Calculated properties

1. rhombohedral MoZrN2 (R-3m, No. 166): MACE-MPA-0 (machine-learned potential) unit-cell volume (hexagonal axes) 135.7 Å³, number of formula units Z 3, volume per atom 11.31 Å³
2. tetragonal IrNdP (I41md, No. 109): DFT (PBEsol) cell volume V (Z = 4) 227.8 Å³, volume per atom 18.98 Å³
3. tetragonal IrNiFe2 (I4/mmm, No. 139): r2SCAN meta-GGA volume of the unit cell 98.56 Å³, number of atoms in the cell 8, volume per atom 12.32 Å³
4. trigonal Hg2SrCO (P3m1, No. 156): SevenNet-l3i5 (machine-learned potential) volume of the unit cell (5 atoms) 102.1 Å³
5. α-Sn (Fd-3m, No. 227): GFN1-xTB (tight binding) unit cell volume (8 atoms) 275.5 Å³
6. orthorhombic In4PtIrBa2 (Amm2, No. 38): r2SCAN meta-GGA conventional cell volume (Z = 2) 426.6 Å³
7. rhombohedral AcKO2 (R-3m, No. 166): r2SCAN+rVV10 unit cell volume (hexagonal axes) 237.8 Å³, number of formula units Z 3
8. rhombohedral ZnCdSeTe (R3m, No. 160): Stillinger-Weber (force field) volume of the conventional unit cell (hexagonal axes) 336.8 Å³, number of formula units Z 3
9. chalcopyrite InAgS2: optB88-vdW unit cell volume (16 atoms) 400.8 Å³
10. rhombohedral YI3 (R-3, No. 148): r2SCAN+D4 cell volume (hexagonal axes, 24 atoms) 1044 Å³, volume per atom 43.52 Å³
11. rhombohedral GaHgSbS (R3m, No. 160): SevenNet-l3i5 (machine-learned potential) unit cell volume (hexagonal axes) 343.1 Å³, number of formula units Z 3
12. B4N3As (P3m1): DFT (PBEsol) unit-cell volume 59.70 Å³, number of atoms in the cell 8